DFT results

Al$_5$NP$_3$As in #160 by MACE-MPA-0 (machine-learned potential) -> unit cell volume (hexagonal axes) 572.1 Å³, number of formula units Z 3
TaCo$_6$Ti$_5$ in #65 by r2SCAN+rVV10 -> unit-cell volume 321.5 Å³, number of atoms in the cell 24
Zr$_2$SiGeO$_8$ in #119 by LDA -> conventional cell volume 265.9 Å³, number of atoms in the cell 24
LaBe$_2$H$_7$ in #1 by r²SCAN -> unit-cell volume 91.00 Å³, number of formula units Z 1